Computed values

[r2SCAN+rVV10] rhombohedral Cs3Sn3Bi [No. 160]: unit cell volume (hexagonal axes, Z = 3) = 1019 Å³
[r2SCAN+rVV10] tetragonal SrPbCl4 [No. 123]: unit cell volume = 168.1 Å³, number of atoms in the cell = 6
[r2SCAN meta-GGA] Mg3Mn2Co2H12 [Pm]: cell volume V (19 atoms) = 151.6 Å³, volume per atom = 7.980 Å³
[Stillinger-Weber (force field)] orthorhombic CdHg2Te3 [No. 44]: volume of the unit cell (12 atoms) = 405.5 Å³
[Stillinger-Weber (force field)] zinc blende ZnSe: unit-cell volume = 182.2 Å³, number of formula units Z = 4
[r2SCAN+rVV10] rhombohedral Sc3IrO6 [No. 148]: volume of the unit cell (hexagonal axes) = 698.4 Å³, number of atoms in the cell = 60
[r2SCAN meta-GGA] cubic NiZn3 [No. 221]: unit cell volume = 50.39 Å³, number of atoms in the cell = 4
[HSE06 hybrid DFT] hexagonal Na2LiAs [No. 194]: volume of the unit cell (8 atoms) = 172.3 Å³